DFT (r2SCAN) run on BaPbLu4O8 (space group Amm2, #38), -3% (001) biaxial strain finished: lattice parameter a = 10.88 Å, b-axis length = 3.245 Å, lattice constant c = 11.28 Å, mass density = 9.779 g/cc, mean nearest-neighbour (NN) spacing = 2.231 Å, minimum first-shell coordination distance d_min of Pb = 2.410 Å
DFT (r2SCAN) run on LaAg2Zn10 (space group Fmmm, #69) finished: principal component of the electric field gradient at the lanthanum site = 6.90 ×10²¹ V/m², ηQ(La) = 0.72, size of the La NMR quadrupolar coupling CQ = 34.4 MHz, highest zero-field quadrupole resonance frequency of the La nuclei = 6.95 MHz, principal component of the electric field gradient at the silver site = -3.40 ×10²¹ V/m², ηQ(Ag) = 0.76
DFT (PBEsol) run on Cr4IrCoSi2 (space group P-4m2, #115) (remark: doubtful; without LO-TO splitting) finished: highest-frequency Γ mode without LO–TO splitting = 379 cm⁻¹
DFT (r2SCAN) run on Cu3TiTe2S2 (space group Cmm2) finished: Fermi-level density of states g(EF) in the presence of SOC = 0.48 per eV per atom
r2SCAN+rVV10 run on CuInTeS (space group I212121, #24) finished: energy separation between the two highest valence bands = 0.01 eV
DFT (r2SCAN) run on YTa6Sn6 (space group P6/mmm) finished: electronic DOS at the Fermi energy = 0.16 per eV per atom
r2SCAN+rVV10 shifted to the HSE06 gap run on C7H8N2O4S (space group P-1, #2) finished: static index of refraction (electronic only) = 1.80, clamped-ion dielectric permittivity ε(∞) = 3.23, real part of the complex refractive index at 589 nm = 1.87, zero-frequency electronic birefringence Δn(0) = 0.410, birefringence (λ = 589 nm) = 0.474, νd = 13
r2SCAN with HSE06 band edges run on rock-salt CaO (space group Fm-3m), Na on Ca's site (remark: further charges may be stable) finished: emission FWHM at 300 K for electron capture in charge state 0 = 0.56 eV